Calculated properties

| formula | symmetry | system | theory | remark | result |
|---|---|---|---|---|---|
| Mg2AlTaN4 | Pmn21, #31 | - | r²SCAN, for one domain at 0 K | - | size of the longitudinal piezoelectric coefficient d along c 15.3 pC/N |
| ScGa2Al | P-3m1, #164 | - | r2SCAN meta-GGA | - | density 5.21 g/cm³; energy above competing phases 0 meV/atom; cohesive energy 3.83 eV/atom; states at Fermi level 0.35 per eV per atom |
| Y2RhB10 | Pbam, #55 | - | r2SCAN meta-GGA | - | interband ε2 (3 eV) 11; interband ε2 (5 eV) 8.8 |
| Ba4La2Ti3Nb2O18 | R-3m, #166 | - | r2SCAN meta-GGA | - | distance to the next valence band 0.00 eV |
| Sr2CoUO6 | P21/c | - | r²SCAN+U | - | elastic constant (C11) 198 GPa; elastic constant (C12) 93.1 GPa; elastic constant (C13) 100 GPa; elastic constant (C22) 181 GPa; elastic constant (C23) 92.7 GPa; elastic constant (C33) 188 GPa |
| apatite-type Ba5Os3O15Cl | - | - | r2SCAN meta-GGA | - | effective density of valence states at 300 K 1.1e+21 per cm³; distance to the next valence band of its spin 0.00 eV; distance to the valence top of the other spin 1.23 eV |
| CsBiBe2Cl8 | R-3, #148 | - | r²SCAN+rVV10 | - | field gradient Vzz (Cs) 4.95 ×10²¹ V/m²; field gradient's asymmetry (Cs) 0.00; quadrupole coupling size (Cs) 0.411 MHz; highest NQR line (Cs) 0.088 MHz; field gradient Vzz (Bi) -0.40 ×10²¹ V/m²; field gradient's asymmetry (Bi) 0.00 |
| Ca2CdOsO6 | R3 | - | r2SCAN meta-GGA | - | site moments (Os) 0.90 μB |
| Ag4SnF10 | I4/m, #87 | - | r2SCAN meta-GGA | - | resistivity times mean free path along worst axis 512 ×10⁻¹⁶ Ω m²; spin polarisation of current -100 % |
| Mg2HgZnS4 | I-42m, #121 | - | r²SCAN+U, scaled to measurement | - | energy of Mn²⁺'s emission from r2SCAN+U 2.16 eV |
| Cs2LiVS4 | Fddd, #70 | - | r²SCAN+rVV10 and r²SCAN | - | electron Frohlich coupling 4.14; electron polaron binding 85 meV; electron polaron mass 4.3 m_e; hole Frohlich coupling 5.24; hole polaron binding 109 meV; mean longitudinal polar phonon 20 meV |
| V5RhSi2 | P-4m2 | - | r2SCAN meta-GGA | - | highest phonon energy 52 meV |
| AgBO2 | I-42d | electrons | HSE06 + SOC | - | Seebeck coefficient at 900 K (doping 1e+18 per cm³) -544 μV/K; Seebeck coefficient at 900 K (doping 1e+19 per cm³) -347 μV/K; Seebeck coefficient at 900 K (doping 1e+20 per cm³) -164 μV/K |
| filled skutterudite CeFe4P12 | Im-3, #204 | p-type transport | r²SCAN + SOC | The undoped crystal's own electrons and holes change the coefficient by 10 μV/K or more up to 10¹⁹ per cm³ at 600 K and up to 10²⁰ at 900 K, and the second set's often at heavier doping and lower temperature too. Those values hang on the gap, and on giving electrons and holes the same relaxation time. r2SCAN usually makes a gap too narrow | highest power factor over relaxation time (300 K) 6.8 ×10¹⁰ W/(m K² s); highest power factor over relaxation time (600 K) 18 ×10¹⁰ W/(m K² s); highest power factor over relaxation time (900 K) 24 ×10¹⁰ W/(m K² s) |
| ScAs(100)/TaP(001) stack | - | - | r²SCAN+rVV10 | - | shortest distance across 2.55 Å; contact potential -0.205 eV |
| Ca7Pd2Ag2 | Imm2, #44 | - | r2SCAN meta-GGA | - | elastic constant (C44) 11.8 GPa; elastic constant (C55) 21.1 GPa; elastic constant (C66) 20.8 GPa |
| Tl3VSb3Se8 | R-3m | 121Sb Mössbauer spectrum | r²SCAN+rVV10 | - | isomer shift against InSb (Sb) -6.60 mm/s; quadrupole coupling (Sb) -1.81 mm/s; field gradient Vzz (Sb) 4.12 ×10²¹ V/m²; field gradient's asymmetry (Sb) 0.53 |
| BaAsSe2F | P-1, #2 | - | r²SCAN+rVV10 | - | elastic constant (C44) 10.6 GPa; elastic constant (C55) 13.9 GPa; elastic constant (C66) 15.8 GPa; elastic constant (C14) -2.5 GPa; elastic constant (C15) 4.3 GPa; elastic constant (C16) -0.2 GPa |
| NaPd3Sn2 | P6mm, #183 | - | r2SCAN meta-GGA | - | absorption of a small sphere in water (400 to 700 nm) 23 μm²/μm³; absorption of a small sphere in water (700 to 1350 nm) 5.2 μm²/μm³ |
| CdZn2Se3 | I-4m2 | neutral Cd interstitial, 30-atom cell | DD-RSH-CAM | doubtful | theoretical widest gap near the Fermi level 1.278 eV |
| ordered In0.5Ga0.5S | I4/mcm, #140 | - | PET-OMAD-S (machine-learned potential) | - | lowest optical phonon at the zone centre (negative if imaginary) 30.73 cm⁻¹ |
| Sc2PtCu2 | I4/mmm, #139 | - | HSE06 hybrid DFT | - | formation energy -0.73 eV per atom |
| CaIr2BP | I4mm | - | DFT (PBEsol) | - | lowest optical phonon at the zone centre (negative if imaginary) 115.4 cm⁻¹; resistivity from phonons at 300 K (in the basal plane) 30.06 μΩ cm; resistivity from phonons at 300 K (along c) 28.13 μΩ cm; electron-phonon coupling constant λ 0.495; electrons' mean free path at 300 K 6.181 nm |
| Co3Ge7 | Im-3m | - | r2SCAN meta-GGA | - | highest phonon energy 38 meV |
| alpha-copper arsenate | P21/c, #14 | - | r²SCAN and HSE06 | - | static dielectric constant 9.9 |
| ordered WS0.5Se1.5 | P3m1, #156 | - | RPA@r²SCAN | - | formation energy -0.72 eV per atom |
| AuInI4 | I-4 | - | r²SCAN shifted to the HSE06 gap + SOC | - | theoretical onset above band gap 0.04 eV; onset of direct absorption at 10 per μm 2.80 eV; direct absorption at 589 nm 0.00 per μm; efficiency of an ideal solar cell 0.5 μm thick by direct absorption 18.7 % |
| CeSbOS2 | P21/m, #11 | - | r²SCAN+rVV10 | - | electrons per atom (filled shells, Sb 5p) 2.1; band centre from the Fermi level (filled shells, Sb 5p) -4.64 eV; electrons per atom (filled shells, O 2p) 4.7; band centre from the Fermi level (filled shells, O 2p) -4.29 eV; electrons per atom (filled shells, S 3p) 4.6; band centre from the Fermi level (filled shells, S 3p) -3.79 eV |
| C14H16MgN2O12 | P-1, #2 | - | HSE06 hybrid DFT | - | theoretical least direct gap 3.81 eV; theoretical band gap with spin-orbit coupling 3.77 eV |
| marcasite-type osmium ditelluride | - | point defect F_Te | HSE06 hybrid DFT | - | transition level above valence band (+1/0) 0.29 eV; transition level below conduction band (+1/0) 0.83 eV; transition level above valence band (0/-1) 0.55 eV; transition level below conduction band (0/-1) 0.58 eV |
| PdHf15O32 | C2, #5 | - | r2SCAN meta-GGA | - | density 9.39 g/cm³; energy above competing phases 39 meV/atom; cohesive energy 7.52 eV/atom |
| Cs4NaCe3Te8 | R-3m, #166 | - | r²SCAN+rVV10 | - | net magnetic moment 0.00 μB per atom |